{"compound": "SrHCl", "space_group": "#129", "method": "r²SCAN+rVV10", "max. AOFM for longitudinal acoustic waves [10⁻¹⁵ s³/kg]": 3.23, "max. Brillouin FOM (n⁷p²/ρv) [10⁻⁹ m² s/kg]": 96.0, "pressure coefficient of the mean refractive index [10⁻³ per GPa]": 9.63, "maximum stress-optic coefficient [per TPa]": 2.57}